## AlTl2F5 (space group P4/mmm)
r²SCAN results
net magnetic moment: 0.00 μB/formula unit

## Sr3Al3TaSi2O14 (space group P321)
r²SCAN results
magnetic moment: 0.00 μB per formula unit

## Pd4Cu4Fe (space group I4/mmm)
r²SCAN results
magnetic moment: 4.26 μB/formula unit

## PdK2P2 (space group Cmcm)
HSE results
total magnetic moment: 0.00 μB per formula unit

## CaMgIn6 (space group Fm-3m)
r²SCAN results
total spin moment: 0.00 μB per formula unit

## Al2YEuO6 (space group Pmc21)
r²SCAN results
total spin moment per formula unit: 6.0 μB

## SnPu (space group Fm-3m)
MS1 results
remark: not the ground state
net magnetic moment: 5.33 μB/formula unit

## CuNaCO3 (space group P21/m)
r²SCAN results
magnetic moment: 0.00 μB per formula unit

## Hf4MgC3 (space group R-3m)
r²SCAN results
total magnetization: 0.00 μB per formula unit

## AuRb3H5 (space group I4/mcm)
r²SCAN results
magnetic moment per formula unit: 0.00 μB

## Hf5Rh2Au4Sn6 (space group Cm)
r²SCAN results
total spin moment: 0.00 μB/formula unit

## Eu2CN2Cl2 (space group C2/m)
GGA-PBEsol results
magnetic moment per formula unit: 14.0 μB

## Ni6Pt15Ti7 (space group P-3m1)
GGA-PBE results
magnetic moment: 0.00 μB per formula unit

## VSe (space group P63/mmc)
WC results
remark: not the ground state
net magnetic moment per f.u.: 2.22 Bohr magnetons

## Mn2Mg2GeSi (space group P4mm)
r²SCAN results
total spin moment per formula unit: 0.00 μB

## cubic SrRuO3 (space group Pm-3m)
GGA-PBE results
remark: doubtful
net moment: 1.86 μB/formula unit

## WAu2Te4 (space group I-42m)
r²SCAN+rVV10 results
total magnetization: 0.00 μB per formula unit

## Co8Ir (space group I4/mmm)
r²SCAN results
magnetic moment: 15.97 μB/formula unit

## TiMnTlCl6 (space group Cc)
r²SCAN+U+rVV10 results
total magnetic moment per formula unit: 6.00 μB

## SnVS3Se (space group Pm)
EV93 results
remark: another spin order may be lower
net magnetic moment: 0.99 μB per formula unit

## Sm2CN2O2 (space group P-3m1)
HSE results
remark: other calculations of this phase find no net moment
total magnetic moment: 10.00 μB per formula unit

## Hg2Mo2O7 (space group P-1)
r²SCAN results
net moment: 0.00 μB/formula unit

## MoVKO6 (space group P-1)
r²SCAN results
total spin moment: 0.00 μB per formula unit

## Sn2CaTe3 (space group Immm)
r²SCAN results
total magnetic moment: 0.00 μB/formula unit